Computed values

orthorhombic HfZrRhCu intermetallic (Amm2, orthorhombic) was studied in r²SCAN, where its CIE L* equals 77, its CIELAB a* (+ red, − green) equals 2, its CIE b* equals 4 and its CIELAB chroma equals 4.
cubic TmPt2 intermetallic (Fd-3m, cubic) was studied in r²SCAN, where its CIE L* equals 81, its CIELAB a* (+ red, − green) equals -6, its CIE b* equals -7 and its CIELAB chroma equals 9.
Within r²SCAN, tetragonal GaNi7As2Te2 (I4/mmm, tetragonal) is found to have a CIE L* of 84, a CIELAB a* (+ red, − green) of 0.00, a CIE b* of 5 and a CIELAB chroma of 5.
Within r²SCAN, tetragonal Hf4MnPd intermetallic (P4/mmm, tetragonal) is found to have a CIE L* of 79, a CIELAB a* (+ red, − green) of -1, a CIE b* of 7 and a CIELAB chroma of 7.
Within r²SCAN, orthorhombic Sr5In2 intermetallic (Ibam, orthorhombic) is found to have a CIE L* of 80, a CIELAB a* (+ red, − green) of -1, a CIE b* of 2 and a CIELAB chroma of 2.
Ac4Mg3Cd (P4/mmm) was studied in r²SCAN, where its CIE L* equals 83, its CIELAB a* (+ red, − green) equals 0.00, its CIE b* equals 0.00 and its CIELAB chroma equals 1.
Within r²SCAN, La6CO3N2 (C2/m) is found to have a CIE L* of 42, a CIELAB a* (+ red, − green) of 5, a CIE b* of -7 and a CIELAB chroma of 9.
tetragonal Ti5MnGa2 intermetallic (I4/mmm, tetragonal) was studied in r²SCAN, where its CIE L* equals 78, its CIELAB a* (+ red, − green) equals 0.00, its CIE b* equals -2 and its CIELAB chroma equals 2.